Simulation summary

Within DFT-r2SCAN, Rh3S8 [R-3] is found to have a resistivity times mean free path along worst axis of 69.6 ×10⁻¹⁶ Ω m².
Within DFT-r2SCAN, In$_5$Rh$_6$Y [Cmmm, #65] is found to have a resistivity times mean free path along worst axis of 28.0 ×10⁻¹⁶ Ω m².
AlNi$_2$Mg$_2$ [C2/c, #15] was studied in DFT-r2SCAN, where its resistivity times mean free path along worst axis equals 23.9 ×10⁻¹⁶ Ω m².
Mn$_2$LaC$_3$ [Cmcm, #63] was studied in DFT-r2SCAN, where its resistivity times mean free path along worst axis equals 162 ×10⁻¹⁶ Ω m².
Within DFT-r2SCAN, Na4NiMn3S8 [R-3m] is found to have a resistivity times mean free path along worst axis of 134 ×10⁻¹⁶ Ω m² and a spin polarisation of current of 100 %.
RuZnSi4 [I4/mcm, #140] was studied in DFT-r2SCAN, where its resistivity times mean free path along worst axis equals 124 ×10⁻¹⁶ Ω m².
Bi$_2$Hf$_3$Te$_2$ [C2/m, #12] was studied in r2SCAN+rVV10, where its resistivity times mean free path along worst axis equals 136 ×10⁻¹⁶ Ω m².
Within DFT-r2SCAN, Al$_4$Ru$_5$Cr [P4/mmm, #123] is found to have a resistivity times mean free path along worst axis of 54.1 ×10⁻¹⁶ Ω m².
Within DFT-r2SCAN, Ir$_2$V$_5$Ta [P-4m2, #115] is found to have a resistivity times mean free path along worst axis of 14.6 ×10⁻¹⁶ Ω m².
Y$_3$La$_4$CaSe$_8$ [R-3m, #166] was studied in r2SCAN+rVV10, where its resistivity times mean free path along worst axis equals 17.2 ×10⁻¹⁶ Ω m².
Within DFT-r2SCAN, Rh$_2$Nb [Pnma, #62] is found to have a resistivity times mean free path along worst axis of 27.1 ×10⁻¹⁶ Ω m².
Al$_6$AuY$_2$Si$_4$ [R-3m, #166] was studied in DFT-r2SCAN, where its resistivity times mean free path along worst axis equals 211 ×10⁻¹⁶ Ω m².
Al$_2$Ga$_3$Sc [Cmmm, #65] was studied in DFT-r2SCAN, where its resistivity times mean free path along worst axis equals 16.0 ×10⁻¹⁶ Ω m².
Within DFT-r2SCAN, AuRuLa$_2$N [P4/mmm, #123] is found to have a resistivity times mean free path along worst axis of 17.4 ×10⁻¹⁶ Ω m².
PtSrAs$_2$ [P2/m, #10] was studied in DFT-r2SCAN, where its resistivity times mean free path along worst axis equals 108 ×10⁻¹⁶ Ω m².
Within DFT-r2SCAN, MnGeOS [P4/nmm, #129] is found to have a resistivity times mean free path along worst axis of 101 ×10⁻¹⁶ Ω m².
Within DFT-r2SCAN, Ga$_2$Zn$_2$MgY [P-3m1, #164] is found to have a resistivity times mean free path along worst axis of 17.5 ×10⁻¹⁶ Ω m².
ZnMg$_2$Sc$_2$ [I4/mmm, #139] was studied in DFT-r2SCAN, where its resistivity times mean free path along worst axis equals 22.3 ×10⁻¹⁶ Ω m².
Within DFT-r2SCAN, Pt$_{13}$Ni$_2$La$_3$ [P6/mmm, #191] is found to have a resistivity times mean free path along worst axis of 14.6 ×10⁻¹⁶ Ω m² and a spin polarisation of current of 3 %.
LaB$_2$C$_2$ [I4/mcm, #140] was studied in DFT-r2SCAN, where its resistivity times mean free path along worst axis equals 23.4 ×10⁻¹⁶ Ω m².
InPt$_2$Y$_5$ [I4/mcm, #140] was studied in DFT-r2SCAN, where its resistivity times mean free path along worst axis equals 25.1 ×10⁻¹⁶ Ω m² and its spin polarisation of current equals -9 %.
Within DFT-r2SCAN, BiSnRh$_2$ [P2$_1$/c, #14] is found to have a resistivity times mean free path along worst axis of 65.3 ×10⁻¹⁶ Ω m².
Within DFT-r2SCAN, ZnCuBa [P-6m2, #187] is found to have a resistivity times mean free path along worst axis of 16.0 ×10⁻¹⁶ Ω m².
Within DFT-r2SCAN, Mn$_6$CN [R-3, #148] is found to have a resistivity times mean free path along worst axis of 19.9 ×10⁻¹⁶ Ω m².